Calculated properties

PBE+D3 run on DyCuGe [P6₃mc] finished: conventional cell volume = 109.1 Å³, number of atoms in the cell = 6
DFT (r2SCAN) run on Hf₂Al [I4/mcm] finished: conventional cell volume = 242.8 Å³, number of atoms in the cell = 12
DFT-PBE run on HgZnGaP2 [P2/m] finished: conventional cell volume (5 atoms) = 97.11 Å³
SevenNet-0 (machine-learned potential) run on Ca₂LaAg₂Al₇ [R-3m] finished: conventional cell volume (hexagonal axes) = 743.9 Å³, number of formula units Z = 3
DFT-PBE run on CdZnO₂ [P3m1] finished: conventional cell volume = 57.86 Å³, number of formula units Z = 1
PET-OMat-S (machine-learned potential) run on SrCaTe₂ [P4/mmm] finished: conventional cell volume = 142.0 Å³, number of formula units Z = 1
DFT-PBEsol run on LiZrIrSn [P-43m] finished: conventional cell volume (16 atoms) = 269.0 Å³, volume per atom = 16.81 Å³
DFT (r2SCAN) run on Fe₄CN₃ [P-43m] finished: conventional cell volume (Z = 1) = 85.20 Å³